Calculated properties

compound	theory	result
bixbyite Lu2O3(100)/pyrochlore La2Sn2O7(100) junction	r2SCAN+rVV10	d_min (film–substrate) 1.98 angstrom
cubic YIr2(100)/orthorhombic Y3TaO7(010) junction	r2SCAN+rVV10	d_min (film–substrate) 2.21 angstrom; dipole-induced potential shift at the interface 0.65 eV
hexagonal Ti(0001)/cubic BeS(110) junction	r2SCAN+rVV10	d_min (film–substrate) 2.38 angstrom; dipole-induced potential shift at the interface 0.593 eV
cubic LaSn3(111)/rhombohedral Bi2GeTe4(0001) junction	r2SCAN+rVV10	d_min (film–substrate) 3.31 angstrom